Simulation summary

formula, symmetry, case, functional, remark, result
Ca2Rh5Ga2Sb, "P4/mbm, #127", -, r2SCAN, -, volume-normalised absorption cross-section of a small spherical particle in water over 400–700 nm 20 μm²/μm³; volume-normalised absorption cross-section of a small spherical particle in water over 700–1350 nm 4.9 μm²/μm³
Tl2SrMgF6, "C2/m, #12", -, r2SCAN, -, energy above hull (E_hull) 45 meV/atom; atomisation energy per atom 4.44 eV per atom; theoretical density 6.38 g/cm^3; E_form (SOC) -3.105 eV per atom
Ba4La2Cu7O15, "Cmmm, #65", -, HSE06, -, computed VBM–CBM gap 0.00 eV
CsPuGeS3, "P2_1/m, #11", -, r2SCAN+rVV10, -, average volume per atom 30.4 A^3/atom
Dy3InS6, "Pnnm, #58", -, r2SCAN, -, closest In–S contact distance 2.45 Å; closest Dy–S contact distance 2.72 Å
"Pm-3m KMgH3(100) on F-43m GaAs(100), fit 2", -, -, r2SCAN+rVV10 with HSE06 band edges, -, valence band offset (KMgH3 relative to GaAs) -1.27 eV; conduction band offset (KMgH3 relative to GaAs) 1.04 eV
FrUTe2, "P6_3/mmc, #194", -, r2SCAN+rVV10, -, energy above hull (E_hull) 0.0 meV/atom; theoretical density 7.02 g/cm^3; E_form (SOC) -1.180 eV per atom
chalcopyrite-type zinc tin phosphide, -, "V_Sn, at the chemical potential limit most favorable to the defect", r2SCAN with HSE06 band edges, further charges may be stable, formation energy in the -4 charge state with the Fermi level at the valence band maximum 8.76 eV
KOsF6 (potassium hexafluoroosmate(V)), "R-3m, #166", -, PBEsol+SOC, -, computed VBM–CBM gap 0.90 eV
RbC2N2I3, "Pmmn, #59", -, r2SCAN+rVV10, -, energy above hull (E_hull) 452 meV/atom; atomisation energy per atom 3.79 eV per atom; theoretical density 3.72 g/cm^3; E_form (SOC) -0.005 eV per atom
Ba3Ac2PuN6, "C2/m, #12", -, HSE06, -, computed Eg (direct) 1.00 eV
CaCuAl, -, "(100)-oriented film, film thickness ~14 Å, plane indexed on the ordered lattice, Ag replacing the outermost Cu atoms", r2SCAN, -, average DOS within approximately ±0.2 eV of the Fermi level 0.410 states/eV per atom